DFT results

At the DFT (r2SCAN) level, magnesium impurity on the gallium site at the Al(001)/GaAs(001) interface, arsenic-terminated (areal density 1.56 × 10¹⁴ cm⁻²) (remark: an idealized interface; this method failed its lab check on Si and Ge) shows an energy change on moving the impurity from the main interface site to the Ga site in the bulk of GaAs of 0.51 eV, an energy at the Ga site in the sixth atomic layer of GaAs relative to the main interface site of 0.40 eV, a site energy w.r.t. the main interface site (substituting for Ga, 4th GaAs atomic layer) of 0.28 eV and an E_rel (Ga site, GaAs atomic layer 2, main interface site = 0) of 0.00 eV. At the DFT (r2SCAN) level, Hf2PtAl2 [No. 127] shows a n(Hf 5d) per atom summed over filled states of 3.1, a centre of gravity of the occupied Hf 5d states with respect to the Fermi energy of -2.00 eV, a n(Pt 5d) per atom summed over filled states of 8.9, a centre of gravity of the occupied Pt 5d states with respect to the Fermi energy of -3.83 eV, a n(Al 3p) per atom summed over filled states of 2.4 and a centre of gravity of the occupied Al 3p states with respect to the Fermi energy of -3.07 eV. At the r2SCAN+rVV10 level, C26H39Cl2N2O4Sc [C2] shows a n(N 2p) per atom summed over filled states of 3.7, a N 2p-band center vs. VBM (occupied states) of -3.54 eV, a n(H 1s) per atom summed over filled states of 0.7, a H 1s-band center vs. VBM (occupied states) of -5.04 eV, a n(Sc 3d) per atom summed over filled states of 1.3 and a Sc 3d-band center vs. VBM (occupied states) of -1.68 eV. According to hybrid DFT (HSE06), the point defect Pb_Si in a-O-Si (33.3 at.% Si, balance O) (mean across sites) (remark: this method failed its lab check; a learned potential made the glass; HSE06 spreads holes too much in silica) has a (+1/0) donor level above the valence band of 0.32 eV, a (+1/0) donor level below the conduction band of 7.17 eV, a (0/-1) acceptor level above the valence band of 4.19 eV, a (0/-1) acceptor level below the conduction band of 3.30 eV, a (-1/-2) double acceptor level above the valence band of 4.87 eV and a (-1/-2) double acceptor level below the conduction band of 2.62 eV. At the DFT (r2SCAN) level, Ca3NF3 [Pm-3m] (at 300 K) shows a median free path of the heat carriers of 29 nm, a median speed of heat-carrying phonons of 3.7 km s⁻¹ and a median relaxation time of heat-carrying phonons of 9.0 ps. According to r2SCAN+rVV10, Mn5S8 [C2/m] has a calculated band gap E_g of 0.0 eV. According to DFT (r2SCAN), TaNbPdPt [No. 99] has an abs(C_Q) for Nb of 10.6 MHz, a highest Nb NQR frequency of 1.77 MHz, an electric field gradient V_zz at Pd of -6.26 ×10²¹ V/m², a palladium electric field gradient (EFG) asymmetry parameter of 0.00, an abs(C_Q) for Pd of 99.9 MHz and a highest Pd NQR frequency of 30.0 MHz. At the DFT (r2SCAN) level, CoRhSb2 [No. 164] shows a Co–Sb nearest-neighbor distance of 2.59 Å and a Rh–Sb nearest-neighbor distance of 2.68 Å. At the r2SCAN+rVV10 level, Hg4I [No. 12] shows a worst-axis resistivity scaling figure of merit ρ_0 × λ of 60.5 ×10⁻¹⁶ Ω m². At the DFT (r2SCAN) level, half-Heusler ErNiSb [F-43m] (remark: 4f levels left out) shows a pressure coefficient of the band gap dE_g/dP of 5.3 meV/GPa, a calculated band gap volume deformation potential of -0.54 eV, a calculated hydrostatic deformation potential of the lowest direct gap (dE/d ln V) of -1.74 eV and a bulk modulus (K) of 103 GPa. At the r2SCAN+rVV10 level, fluorite CaF2(111) grown on rhombohedral Bi2Te3(0001) shows a work of separation W_sep of 0.20 J/m2, a shortest distance across the interface of 3.20 Å and an interface dipole Δ of 0.02 eV. At the hybrid DFT (HSE06) level, BaCrSn2F8 [No. 2] shows a calculated smallest valence-to-conduction band separation at the same k-point of 3.55 eV and a calculated energy gap including spin-orbit interaction of 3.54 eV. According to r2SCAN+rVV10, a-Si0.54P0.29Ba0.17O1.98 (remark: a learned potential made the glass; this method failed its lab check; its conductivities tend to be low) has an Allen–Feldman thermal conductivity κ_AF at T = 100 K of 0.313 W/(m·K), an Allen–Feldman thermal conductivity κ_AF at T = 150 K of 0.409 W/(m·K), an Allen–Feldman thermal conductivity κ_AF at T = 200 K of 0.478 W/(m·K), an Allen–Feldman thermal conductivity κ_AF at T = 250 K of 0.529 W/(m·K), an Allen–Feldman thermal conductivity κ_AF at T = 400 K of 0.627 W/(m·K) and an Allen–Feldman thermal conductivity κ_AF at T = 500 K of 0.665 W/(m·K). According to r2SCAN+U, KBaMnO4 [No. 62] has an electric field gradient V_zz at K of 0.90 ×10²¹ V/m², a potassium electric field gradient (EFG) asymmetry parameter of 0.60, an abs(C_Q) for K of 1.31 MHz, a highest K NQR frequency of 0.693 MHz, an electric field gradient V_zz at Ba of -10.3 ×10²¹ V/m² and a barium electric field gradient (EFG) asymmetry parameter of 0.73. According to DFT (r2SCAN), Au2SnSb [No. 59] has a G of 19 GPa and a tensile modulus of 53 GPa. According to SCAN+rVV10, Cd3Y4Fe2 [P2/m] (no spin) has an electronic density of states near the Fermi level (within about 0.4 eV) of 0.854 states/eV per atom. According to hybrid DFT (HSE06), NaAlH4 [I41/a] has a calculated band gap E_g of 5.8 eV. At the r2SCAN+rVV10 level, CsYPtTe3 [P21/m] shows a N(E_F) with SOC of 0.05 per eV per atom. At the DFT (r2SCAN) level, Y2In3Si2 [No. 12] shows an imaginary part of the dielectric constant due to interband transitions at 3 eV of 18 and an imaginary part of the dielectric constant due to interband transitions at 5 eV of 7.3. At the hybrid DFT (HSE06) level, the point defect Be_B in Al7BN8 [No. 8] (remark: further charges may be stable) shows a (0/-1) acceptor level above the valence band of 0.77 eV and a (0/-1) acceptor level below the conduction band of 4.29 eV. According to DFT (r2SCAN), Ba2BiIrO6 [Fm-3m] has an unsigned on-site spin magnetic moment (Ir, w/ SOC) of 0.76 μ_B and a total spin magnetization with SOC of 1.75 μB per formula unit. According to r2SCAN with HSE06 band edges, the point defect S_Zn in Zn5SeS4 [No. 119] (Wyck. 4e, frac. coords 0 0 0.2, defect's lowest-energy growth limit) has a charge-state +2 formation energy (E_F at the VB maximum) of 1.79 eV, a charge-state +1 formation energy (E_F at the VB maximum) of 1.90 eV, a charge-state 0 formation energy (E_F at the VB maximum) of 2.53 eV, a charge-state -1 formation energy (E_F at the VB maximum) of 4.46 eV and a charge-state -2 formation energy (E_F at the VB maximum) of 6.50 eV. According to DFT (r2SCAN), LuBi2O4Cl [No. 123] has a B/G ratio of 1.86, a speed of sound (longitudinal) of 3.96 km s⁻¹, a transverse sound velocity of 2.22 km s⁻¹, a mean sound velocity v_m of 2.47 km s⁻¹, a Debye temp. of 289 K and a minimum lattice contribution to the thermal conductivity of 0.72 W/(m·K). At the DFT (r2SCAN) level, C in place of Si at the interface of TiSi(111) on Si(001) (1.12×10¹⁴ per cm²) (remark: another sort of site lies lower; an idealized interface; this method failed its lab check) shows a segregation energy relative to bulk silicon of -1.08 eV, an impurity segregation energy (interface minus bulk TiSi) of -1.58 eV, a solute partitioning energy from silicon into TiSi of 0.50 eV and a change in the conduction-band Schottky barrier with dopant segregation (doped − undoped) of 0.01 eV.